First-principles data

Compound & Symmetry & Case & Theory & Volume per atom [Å³ per atom] \\
\hline
NiRhF$_6$ & R$\bar{3}$ & under biaxial strain of -2.4% in the (0001) plane & PET-OMat-S (machine-learned potential) & 12.2 \\